formula & space group & method & remark & result \\
\hline
TiO$_2$ & Fd$\bar{3}$m & PBE & - & unit cell volume 594.1 Å³; number of formula units Z 8; volume per atom 24.75 Å³ \\
AuTa$_8$ & I4/mmm & optPBE-vdW & - & unit cell volume (Z = 2) 328.9 Å³ \\
AlCuNiY & R3m & r2SCAN & - & unit cell volume (hexagonal axes) 206.4 Å³; number of formula units Z 3 \\
FeF$_2$ & P4$_2$/mnm & PBEsol & - & unit cell volume 71.01 Å³; number of formula units Z 2; volume per atom 11.84 Å³ \\
PtCoFe$_2$ & Pmm2 & MACE-MPA-0 (machine-learned potential) & doubtful: it relaxed to a cell whose proportions differ from the given one's by over 8% & unit cell volume (12 atoms) 154.9 Å³ \\
CuSiPS & P3m1 & r2SCAN+rVV10 & - & unit cell volume 70.16 Å³; number of atoms in the cell 4; volume per atom 17.54 Å³ \\
FeB & Cmcm & PET-OMat-S (machine-learned potential) & - & unit cell volume 63.74 Å³; number of formula units Z 4 \\
ZnCu$_2$Au & P4/mmm & HISS & - & unit cell volume 55.59 Å³; number of formula units Z 1; volume per atom 13.90 Å³ \\
HgPbSeTe & P2/m & PET-MAD-S 1.6 (machine-learned potential) & - & unit cell volume (Z = 2) 238.2 Å³ \\
NiMo & R$\bar{3}$m & MACE-MPA-0 (machine-learned potential) & - & unit cell volume (hexagonal axes, Z = 3) 80.50 Å³ \\
Ni$_2$EuKAs$_2$ & P$\bar{3}$m1 & PBEsol & - & unit cell volume (6 atoms) 127.4 Å³; volume per atom 21.23 Å³ \\
TlLi$_3$ & Fm$\bar{3}$m & r2SCAN & - & unit cell volume (Z = 4) 292.8 Å³; volume per atom 18.30 Å³ \\
AlZnScO$_4$ & R3m & PBEsol & - & unit cell volume (hexagonal axes) 238.1 Å³; number of formula units Z 3; volume per atom 11.34 Å³ \\
Pr3Co11B4 & P6/mmm & r2SCAN & - & unit cell volume (18 atoms) 222.5 Å³ \\
CoAlO4 & Cmmm & r2SCAN & - & unit cell volume (12 atoms) 106.2 Å³ \\
LiLaS2 & P-3m1 & SevenNet-0 (machine-learned potential) & - & unit cell volume 96.02 Å³; number of atoms in the cell 4 \\
ZrCaN$_2$ & I4$_1$/amd & HSE06 & - & unit cell volume (Z = 4) 208.9 Å³ \\
NiIn4 & Cmce & r2SCAN+rVV10 & - & unit cell volume (Z = 4) 444.4 Å³ \\
ScPd9In2 & P4/mmm & r2SCAN & - & unit cell volume 190.7 Å³; number of atoms in the cell 12; volume per atom 15.89 Å³ \\
VTaN$_2$ & Pmm2 & r2SCAN & - & unit cell volume (Z = 1) 39.05 Å³ \\
Y$_2$MnCo$_2$ & Immm & r2SCAN & - & unit cell volume (10 atoms) 188.3 Å³ \\
TaCa$_2$RbO$_5$ & Immm & PBEsol & - & unit cell volume (18 atoms) 261.0 Å³ \\
RhIrV$_2$ & Cmmm & r2SCAN & - & unit cell volume (Z = 4) 215.7 Å³ \\
RhLaSi & P4/nmm & r2SCAN & - & unit cell volume 132.4 Å³; number of formula units Z 2 \\
Ta$_2$CSe$_2$ & R$\bar{3}$m & LDA & - & unit cell volume (hexagonal axes, Z = 3) 247.8 Å³ \\
Au$_2$CaCl$_8$ & C2/c & r2SCAN+rVV10 & - & unit cell volume 1188 Å³; number of formula units Z 4 \\
PbB$_2$Se$_4$ & I422 & r2SCAN+rVV10 & - & unit cell volume 306.1 Å³; number of atoms in the cell 14 \\
NiCO$_3$ & R$\bar{3}$c & vdW-DF2 & - & unit cell volume (hexagonal axes, Z = 6) 291.3 Å³ \\
Sr$_3$Ba$_3$Ge$_2$O$_2$ & R$\bar{3}$m & vdW-DF2 & - & unit cell volume (hexagonal axes) 922.0 Å³; number of formula units Z 3; volume per atom 30.73 Å³ \\
Au$_2$PtNiBa$_4$ & Pmm2 & r2SCAN & - & unit cell volume (8 atoms) 253.6 Å³ \\
Ba2AcBiO6 & I4/m & r2SCAN & - & unit cell volume (20 atoms) 353.6 Å³ \\
BaSrZn2Sn2 & P-3m1 & PBEsol & - & unit cell volume 172.1 Å³; number of formula units Z 1 \\